Calculated properties

C2H4N6O4 (space group P-1)
functional: r2SCAN+rVV10
energy above the ground-state hull: 581 meV per atom
cohesion energy: 4.18 eV per atom
density: 1.84 g cm⁻³

MgPtO3 (space group R3c)
functional: r2SCAN
EFG tensor eigenvalue V_zz for Mg: 0.90 ×10²¹ V/m²
magnesium electric field gradient (EFG) asymmetry parameter: 0.00
absolute value of eQV_zz/h at the magnesium nucleus: 4.35 MHz
maximum magnesium nuclear quadrupole resonance (NQR) frequency: 1.31 MHz
EFG tensor eigenvalue V_zz for O: 14.4 ×10²¹ V/m²
oxygen electric field gradient (EFG) asymmetry parameter: 0.73

HfAg2 (space group P6/mmm)
functional: HISS
θ_D from elastic constants: 244.6 K

Nb2AlC MAX phase, Ge atom occupying a C lattice site (GeC), 1 out of 8
functional: r2SCAN
substitution energy E_sub: 4.4 eV

Co4Be2GeSi (space group P4/mmm)
functional: r2SCAN
density: 7.54 g cm⁻³
decomposition energy (negative if stable): 14 meV per atom
cohesion energy: 4.72 eV per atom
total DOS at the Fermi energy: 0.28 per eV per atom

C26H10F2N4S2 (space group P-1)
functional: r2SCAN+rVV10
stiffness coefficient c45: 2.7 GPa
stiffness coefficient c46: -1.5 GPa
stiffness coefficient c56: -1.9 GPa

Ba4B2ON4 (space group Cmce), electrons
functional: HSE06 + SOC
thermoelectric power at 600 K and a carrier density of 1e+18 cm⁻³: -703 μV/K
thermoelectric power at 600 K and a carrier density of 1e+19 cm⁻³: -504 μV/K
thermoelectric power at 600 K and a carrier density of 1e+20 cm⁻³: -306 μV/K
thermoelectric power at 600 K and a carrier density of 1e+21 cm⁻³: -114 μV/K

CsErVBr6 (space group P312)
functional: r2SCAN+U+rVV10
average volume per atom: 38 Å³ per atom

Ca3Fe3SbSi2O14 (space group P321)
functional: r2SCAN+U
average Bader charge of Ca: 1.67 e
average Bader charge of Fe: 1.90 e
average Bader charge of Sb: 3.06 e
average Bader charge of Si: 3.30 e
average Bader charge of O: -1.45 e

GdYP2 (space group R-3m), ε_biax = +2.4% in the (0001) plane
functional: PBEsol
DOS within ~0.2 eV of E_F: 0.115 states/eV per atom
spin polarisation of the electronic states near the Fermi level: 19.04 %
largest single-site spin moment (m_max): 6.791 μB
strain energy E_s: 12.00 meV per atom
half-trace of the in-plane stress tensor (compression negative): 3.578 GPa

SrMnNiAs2 (space group I-4m2), Fe atom occupying a Mn lattice site (FeMn), 1 out of 5
functional: PBEsol
DOS within ~0.4 eV of E_F: 0.739 states/eV per atom
spin polarisation of the electronic states near the Fermi level: 6.71 %
net μ_spin per cell: 12.89 μB
largest single-site spin moment (m_max): 2.708 μB

ScHfAg2Sn2 (space group P3m1)
functional: r2SCAN
absolute value of eQV_zz/h at the hafnium nucleus: 1256 MHz
maximum hafnium nuclear quadrupole resonance (NQR) frequency: 269 MHz